DFT results

| Compound | Space group | Case | Method | Result |
|---|---|---|---|---|
| AlB$_2$N$_3$ | Cmc2$_1$, No. 36 | at 4 GPa | r²SCAN | lowest zone-center optical phonon frequency (negative if imaginary) 221.7 cm⁻¹; average κ$_L$ at 300 K 125.8 W m-1 K-1; mean κ$_{lat}$ of the monoisotopic crystal at T = 300 K 132.3 W m-1 K-1 |
| MgZr$_2$ScN | P4/mmm, No. 123 | on the lattice of ScZr2ZnN | PET-OMat-S (machine-learned potential) | lowest zone-center optical phonon frequency (negative if imaginary) 178.8 cm⁻¹ |